First-principles data

FePd4Au5 in C2/m; r2SCAN; magnetic moment per atom: 0.40 μ_B/atom
Na2Mg2(C2O4)3·2H2O in P21/c; r2SCAN+rVV10; number of electrons in occupied 1s states per H atom: 0.4; H 1s-band center vs. VBM (occupied states): -7.00 eV; number of electrons in occupied 2p states per C atom: 1.9; C 2p-band center vs. VBM (occupied states): -6.10 eV; number of electrons in occupied 2p states per O atom: 4.8; O 2p-band center vs. VBM (occupied states): -3.16 eV